Crystal	Symmetry	Case	Method	Mean isomer shift δ with respect to metallic iridium [mm/s]
V3RuIr6	P21/m, monoclinic	193Ir Mössbauer parameters	r2SCAN meta-GGA	0.91